Simulation summary

LDA run on SrCaB4C4 [I422] (remark: doubtful: it includes the strain energy of another functional's geometry) finished: mixing enthalpy with respect to I4/mcm SrB2C2 and I4/mcm CaB2C2 = 13.03 meV atom⁻¹